Formula  Space group  Case  Functional  Result  experimental value
Ga3Ge2PtSr3  P-62m  -  DFT-r2SCAN  energy above the convex hull 127 meV/atom; cohesive energy (E_coh) 3.67 eV/atom; Fermi-level density of states 0.36 per eV per atom; Sommerfeld parameter γ from the bare DOS at EF 7.56 mJ/(mol K²); ρ 6.57 g/cc; ΔEf with SOC -0.631 eV/atom  -
BiO5Sc2  P21/c  -  PET-MAD, harmonic, on a structure that the potential relaxed and DFT didn't  MLIP ratio of the top to the bottom of the first phonon gap (1 if gapless) 1; zero-point energy from a machine-learned potential 62.0 meV/atom; harmonic lattice entropy at 298 K from ML force field phonons 160.0 J/(mol K)  -
Sc3FeC4  Immm  (100) surface, 5.0 Å film  PBEsol+DMFT  Sommerfeld coefficient 50.640 mJ/(mol K²)  -
IrNiRhZr  Pmmm  -  DFT-r2SCAN  energy above the convex hull 16 meV/atom; cohesive energy (E_coh) 6.38 eV/atom; Fermi-level density of states 0.80 per eV per atom; Sommerfeld parameter γ from the bare DOS at EF 7.56 mJ/(mol K²); ρ 12.65 g/cc; ΔEf with SOC -0.648 eV/atom  -
Cu2Mo3O12Yb  P21/m  -  r²SCAN+U  Fermi-level density of states 0.37 per eV per atom; Sommerfeld parameter γ from the bare DOS at EF 15.8 mJ/(mol K²); ρ 5.32 g/cc; ΔEf with SOC -1.970 eV/atom  -
cubic perovskite cesium cadmium fluoride (CsCdF3)  -  -  DFT-r2SCAN  vibrational entropy at 50 K 22.5 J/(mol K); vibrational entropy at 100 K 65.5 J/(mol K); vibrational entropy at 200 K 131.0 J/(mol K); vibrational entropy at 298 K 175.5 J/(mol K); vibrational entropy at 600 K 259.5 J/(mol K); vibrational entropy at 1000 K 322.0 J/(mol K)  -
CdCu2GeSe3Te  Cm  -  r²SCAN, harmonic, at constant volume  Cv (r2SCAN, harmonic, T = 298 K) 191.2 J/(mol K)  -
O11SrTi5  Pnma  -  r²SCAN, harmonic  entropy of lattice vibrations at 298 K at the r2SCAN level 298 J/(mol K); highest optical phonon frequency at the Gamma point calculated with r2SCAN without LO/TO splitting 912 1/cm; phonon ω_min (r2SCAN, negative if imaginary, else 0) 0 1/cm; min ω_opt(Γ) (r2SCAN, < 0 if imaginary) 72 1/cm; mean phonon wavenumber at the r²SCAN level 380 1/cm; zero-point energy (ZPE) calculated with r2SCAN 70.6 meV/atom  -
La2NiRh2  Immm  -  DFT-r2SCAN  energy above the convex hull 74 meV/atom; cohesive energy (E_coh) 5.27 eV/atom; Fermi-level density of states 0.49 per eV per atom; Sommerfeld parameter γ from the bare DOS at EF 5.80 mJ/(mol K²); ρ 8.69 g/cc  -
α-triphosphorus pentanitride (P3N5)  C2/c  -  r²SCAN, harmonic, at constant volume  Cv (r2SCAN, harmonic, T = 298 K) 107.2 J/(mol K)  P3N5 (monoclinic): heat capacity 149 J/(mol K) (298.15 K)
Cr6Fe7  R-3m  -  PBEsol+DMFT  Sommerfeld coefficient 76.99 mJ/(mol K²)  -
Al5CoCuPt  P4mm  (110) facet, t_film = 4.0 Å  PBEsol+DMFT  Sommerfeld coefficient 21.792 mJ/(mol K²)  -